1. LiKTe (P4/nmm, no. 129), mobile electrons: r²SCAN + SOC thermoelectric power at 900 K and a carrier density of 1e+18 cm⁻³ -484 uV/K, thermoelectric power at 900 K and a carrier density of 1e+19 cm⁻³ -292 uV/K, thermoelectric power at 900 K and a carrier density of 1e+20 cm⁻³ -141 uV/K
2. SrZr4P6O24 (R-3, no. 148), mobile electrons: HSE06 + SOC (remark: The electrons are so heavy that they may hop rather than move in bands, which the calculation assumes) peak τ-scaled power factor σS²/τ at 300 K 3.2 ×10¹⁰ W/(m K² s), peak τ-scaled power factor σS²/τ at 600 K 3.0 ×10¹⁰ W/(m K² s), peak τ-scaled power factor σS²/τ at 900 K 3.3 ×10¹⁰ W/(m K² s)
3. CoNbZr (Fddd, no. 70): r²SCAN Nb quadrupolar coupling magnitude 22.2 MHz, highest-frequency Nb NQR line 3.53 MHz, Vzz at the Co nucleus -1.54 ×10²¹ V/m², (Vxx − Vyy)/Vzz at the Co site 0.05, Co quadrupolar coupling magnitude 15.6 MHz, highest-frequency Co NQR line 3.35 MHz
4. MoCu2O5 (C2/m, no. 12): r²SCAN+U (remark: with a line 91% as strong at 769 cm⁻¹) position of the strongest infrared absorption line 884 1/cm